pyrochlore-type In2Si2O7 by r2SCAN meta-GGA => direction-averaged coefficient of linear thermal expansion (CLTE) at 300 K 7.5 ×10⁻⁶ K⁻¹, mean coefficient of linear thermal expansion from 300 to 1000 K 9.2 ×10⁻⁶ K⁻¹, direction-averaged linear thermal expansivity at 300 K from a full quasi-harmonic calculation 7.9 ×10⁻⁶ K⁻¹, Gruneisen constant at 300 K 1.96, thermal pressure coefficient γ_V at 300 K 5.7 MPa/K, relative volume increase due to zero-point motion 0.81 % of volume
Sr3NiScO6 [C2/c] by r²SCAN+U => direction-averaged coefficient of linear thermal expansion (CLTE) at 300 K 11.7 ×10⁻⁶ K⁻¹, mean coefficient of linear thermal expansion from 300 to 1000 K 13.0 ×10⁻⁶ K⁻¹, direction-averaged linear thermal expansivity at 300 K from a full quasi-harmonic calculation 12.5 ×10⁻⁶ K⁻¹, Gruneisen constant at 300 K 1.62, thermal pressure coefficient γ_V at 300 K 4.1 MPa/K, relative volume increase due to zero-point motion 0.78 % of volume
Al5C3N [P63mc] by r2SCAN meta-GGA => direction-averaged coefficient of linear thermal expansion (CLTE) at 300 K 5.1 ×10⁻⁶ K⁻¹, mean coefficient of linear thermal expansion from 300 to 1000 K 7.0 ×10⁻⁶ K⁻¹, direction-averaged linear thermal expansivity at 300 K from a full quasi-harmonic calculation 5.1 ×10⁻⁶ K⁻¹, Gruneisen constant at 300 K 1.09, thermal pressure coefficient γ_V at 300 K 2.6 MPa/K, relative volume increase due to zero-point motion 0.89 % of volume
Pt2Si [I4/mmm] by r2SCAN meta-GGA => direction-averaged coefficient of linear thermal expansion (CLTE) at 300 K 8.2 ×10⁻⁶ K⁻¹, mean coefficient of linear thermal expansion from 300 to 1000 K 8.7 ×10⁻⁶ K⁻¹, direction-averaged linear thermal expansivity at 300 K from a full quasi-harmonic calculation 8.6 ×10⁻⁶ K⁻¹, Gruneisen constant at 300 K 2.20, thermal pressure coefficient γ_V at 300 K 5.4 MPa/K, relative volume increase due to zero-point motion 0.37 % of volume